Calculated properties

rev-vdW-DF2 gives ordered SnMoSe1.5Te2.5 (No. 156) a unit cell volume of 312.4 Å³ and a number of atoms in the cell of 12.

PET-MAD-S 1.6 (machine-learned potential) predicts that Cu2S2Se2SnZn (No. 42) has a unit cell volume of 686.7 Å³, a number of formula units Z of 4 and a volume per atom of 21.46 Å³.

LDA predicts that La2O7Pt2 (No. 227) has a unit cell volume (Z = 8) of 1123 Å³.

SevenNet-0+D3(BJ) (machine-learned potential) gives BaCdF8H4 (No. 22) a unit cell volume of 708.4 Å³ and a number of formula units Z of 4.